Computed values

CsLiSbCl6 (space group P312) / r²SCAN+rVV10 / conduction-band density-of-states effective mass: 4.5 m₀ / electron effective density of states (Nc) at 300 K: 2.4e+20 cm^-3 / energy offset of the next same-spin conduction band: 3.45 eV / hole effective mass mh*: 35 m₀ / DOS effective mass m*_DOS (holes): 19 m₀ / Nv at 300 K: 2.1e+21 cm^-3
Hf2FeNiBi2 (space group I-42d) / r2SCAN meta-GGA / E_form: -0.23 eV per atom
Sb in place of Si at the interface of C49-TiSi2(021) on Si(110), 1.19×10¹⁴ per cm² / r2SCAN meta-GGA (remark: the contact is strongly strained; an idealized interface; this method failed its lab check) / site energy w.r.t. the main interface site (substitutional, bulk-like Si): 1.43 eV / relative energy when substituting for Si in the 5th Si atomic layer (main interface site = 0): 1.29 eV / energy difference ΔE (substitutional site in the 3rd Si atomic plane minus main interfacial site): 1.02 eV / site energy w.r.t. the main interface site (substitutional, 1st Si atomic layer): 0.00 eV / ΔE(X_Si, layer 2 of C49-TiSi2), referenced to the main interface site: 0.55 eV / ΔE(X_Si, bulk C49-TiSi2), referenced to the main interface site: 1.53 eV
La2MgPd4Ga3 (space group P-4m2) / r2SCAN meta-GGA / calculated band gap: 0.00 eV
PdSbAs (space group P213) / r2SCAN meta-GGA / E_form: -0.33 eV per atom
Ti4C2SnP (space group P-6m2) / SCAN / electronic density of states near the Fermi level (within about 0.2 eV): 0.311 states/eV per atom
zinc-blende indium phosphide (space group F-43m), C_{P}–Be_{In} pair / r2SCAN meta-GGA (remark: Be_In–C_P(+3) has rearranged away from the named sites) / ε(-/3+) − Ev: -0.04 eV
La4Ge3S12(11-20) slab (space group R3c), terminated by S (out of LaS2), with LaS (out of LaS2) and GeS beneath, from the bulk band edges / HSE06 hybrid DFT / surface ionization energy: 6.82 eV
KPuGeO5 (space group C2/c) / r²SCAN+U / electric field gradient Vzz at K: 3.07 ×10²¹ V/m² / (Vxx − Vyy)/Vzz at the K site: 0.54 / magnitude of the K quadrupole coupling constant: 4.48 MHz / highest K NQR frequency: 2.34 MHz / electric field gradient Vzz at Ge: -1.48 ×10²¹ V/m² / (Vxx − Vyy)/Vzz at the Ge site: 0.49
Lu2MgS4 (space group Fd-3m) / r2SCAN meta-GGA (remark: without LO-TO splitting) / highest phonon wavenumber at q = 0 (without LO–TO splitting): 346 cm-1
LaHAt2 (space group R3m) / HSE06+D3 / calculated min. direct gap: 3.692 eV / Hill shear modulus: 10.85 GPa / Young's modulus (Voigt–Reuss–Hill average): 26.98 GPa / elastic stiffness constant C11: 65.17 GPa / elastic stiffness constant C12: 15.62 GPa / elastic stiffness constant C13: 2.95 GPa
NiAs-type MgTe (space group P63/mmc) / r²SCAN with spin–orbit coupling (remark: The undoped crystal's own electrons and holes change the coefficient by 10 μV/K or more up to 10¹⁸ per cm³ at 900 K, and the second set's often at heavier doping and lower temperature too. Those values hang on the gap, and on giving electrons and holes the same relaxation time. r2SCAN usually makes a gap too narrow. HSE06 gives these bands a gap of 1.24 eV) / Seebeck coefficient at zero doping and 600 K with 1/τ(E) ∝ DOS(E): -856 μV/K / Seebeck coefficient at zero doping and 900 K with 1/τ(E) ∝ DOS(E): -622 μV/K